gadolinium copper oxide (GdCuO₃) (R-3c) | SevenNet-0 (machine-learned potential) | unit-cell volume (hexagonal axes) 335.2 Å³ | number of atoms in the cell 30